First-principles data

Sr3Au3Sn (space group C2/m); r²SCAN; average Bader volume of Sr 21.1 Å^3; average Bader volume of Au 36.1 Å^3; average Bader volume of Sn 29.0 Å^3
Li5Zr3S8 (space group R-3m); r²SCAN; average Bader volume of Li 3.6 Å^3; average Bader volume of Zr 12.6 Å^3; average Bader volume of S 28.6 Å^3
Y4ZnSb (space group F-43m); r²SCAN; average Bader volume of Y 21.8 Å^3; average Bader volume of Zn 35.9 Å^3; average Bader volume of Sb 40.7 Å^3
LaPd3Au9 (space group C2/m); r²SCAN; average Bader volume of La 20.7 Å^3; average Bader volume of Pd 15.6 Å^3; average Bader volume of Au 19.4 Å^3